Calculated properties

Q: What does PET-OMAD-S (machine-learned potential) give for delafossite copper(I) gallium oxide (CuGaO2) (R-3m) (at a pressure of 20 GPa)?
A: The entropy at 298.15 K is 77.96 J/(mol K).
Experimentally, CuGaO2 (R-3m) at ambient pressure has a standard entropy of 83.3 J/(mol K) (298 K).

Q: What does PBEsol, quasi-harmonic to first order, at constant pressure, with the electrons' part, if any give for GaLa<sub>3</sub>O (Pm-3m)?
A: The heat capacity at constant pressure at 300 K by PBEsol is 121.0 J/(mol K).